## CuMn3P4O16 in Pm, No. 6
r2SCAN meta-GGA results
nearest neighbours (P–O): 1.50 Å
nearest neighbours (Mn–O): 1.85 Å
nearest neighbours (Cu–O): 1.87 Å

## AlPt9Ta2 in P4/mmm, No. 123
r2SCAN meta-GGA results
nearest neighbours (Ta–Pt): 2.73 Å
nearest neighbours (Pt–Al): 2.79 Å
nearest neighbours (Pt–Pt): 2.79 Å